DFT results

We ran r²SCAN+rVV10 on the strontium gadolinium gold selenide SrGdAuSe3 (#63) and found that its energy separation to the next valence band of the same spin is 0.02 eV.

When the barium strontium copper oxide BaSrCu3O5 (#12) (C2/m order with 100% unlike pairs) is calculated with LDA (remark: doubtful: it includes the strain energy of another functional's geometry), the ΔE relative to the Amm2 configuration is 1.083 meV/atom.

We ran r²SCAN+rVV10 shifted to the HSE06 gap on Ba6TeS5 (#12) and found that its threshold energy for direct absorption of 1 per micrometer is 2.95 eV, its calculated absorption onset energy minus bandgap is 0.17 eV, its threshold energy for direct absorption of 10 per micrometer is 3.36 eV, its linear absorption coefficient (direct transitions, 589 nm) is 0.00 per μm and its maximum theoretical PV efficiency for a 0.5-micrometer-thick absorber (direct absorption only) is 4.9 %.

When the sodium terbium sulfide NaTbS2 (#166) (at 600 K) is calculated with r²SCAN, the median mean free path Λ of thermal energy carriers is 9.1 nm, the median group speed of heat-conducting phonon modes is 2.4 km/s and the κ-weighted median phonon relaxation time is 3.8 ps.

When the Sc-Ti-Co-Pd compound ScTi4Co3Pd12 (#160) is calculated with r²SCAN, the density is 9.74 g/cm3, the energy relative to competing phases is 50 meV/atom and the N(E_F) is 0.41 per eV per atom.

When Ge3C (P63mc) is calculated with GFN1-xTB (tight binding), the B_0 is 95 GPa.

When LaRuGeSi2 (I4mm) is calculated with r²SCAN (remark: metallic, and in good metals electrons carry most of the heat), the bulk modulus divided by modulus of rigidity is 1.92, the longitudinal acoustic velocity is 5.46 km/s, the transverse sound velocity is 3.03 km/s, the average sound speed v_avg is 3.37 km/s, the T_Debye is 378 K and the minimal lattice thermal conductivity (k_min) is 0.91 W m⁻¹ K⁻¹.

We ran r²SCAN on rocksalt VC (#225) and found that its magnetization M is 0.00 μ_B/atom.

We ran r²SCAN on the Fe-Co compound FeCo2 (#12) and found that its magnetization is 2.28 T and its spin polarization at the Fermi level is -62 %.

We ran GGA-PBEsol on InZr4TiN4 (Cm) and found that its mean density of states in a window of roughly ±0.2 eV centred on E_F is 0.445 states/eV per atom.

When the Ni-Au-Zn compound NiAu8Zn2 (#12) is calculated with r²SCAN, the average net Bader charge per Ni atom is 0.37 e, the average net Bader charge per Au atom is -0.22 e and the average net Bader charge per Zn atom is 0.69 e.

When LaScAl2 (P4/mmm) is calculated with r²SCAN, the average net Bader charge per La atom is 1.02 e, the average net Bader charge per Sc atom is 1.33 e and the average net Bader charge per Al atom is -1.17 e.

We ran r²SCAN with HSE06 band edges on the Si_i defect in two-layer pseudowollastonite (CaSiO3) (remark: further charges may be stable) and found that its ZPL position for hole capture by a center of charge 0 is 4.50 eV, its Franck–Condon shift for hole capture at charge 0 is 1.60 eV, its average phonon energy ⟨ħω⟩ for hole trapping at a defect of charge 0 is 72 meV, its lower limit of the Huang-Rhys parameter for hole capture at q = 0 is 22.4, its classical nonradiative hole-trapping barrier (defect charge 0 before capture) is 1.31 eV and its vertical emission energy for radiative hole capture by the 0 state is 2.90 eV.

When the As_Se defect in yttrium copper selenide YCuSe2 (#10) (site 2n at 0.26 0.5 0.17, in the growth that favours it most) is calculated with r²SCAN with HSE06 band edges (remark: further charges may be stable), the formation energy with the Fermi level at midgap is 1.20 eV.

When a MgSe(100) [Fm-3m]/Sr3V2O8(01-12) [R-3m] stack is calculated with r²SCAN+rVV10 with HSE06 band edges, the valence band step from the substrate to the film is 3.33 eV and the conduction band step from the substrate to the film is 0.63 eV.

When the W_Sb defect in Ba2NdSbO6 (#148) is calculated with r²SCAN with HSE06 band edges (remark: further charges may be stable; 4f levels left out), the acceptor ionization energy (-/0) is 4.60 eV and the trap depth E_c − E_t (-/0) is 1.13 eV.